Within PBE+D3(BJ), a sheet of Bi2Te3 [R-3m] (2 layers) is found to have a cleaving energy of 0.47 J/m2.
Within DFT-r2SCAN, Ni$_{2}$TlS$_{3}$ [#164] is found to have a volume per atom of 19.3 Å³ per atom.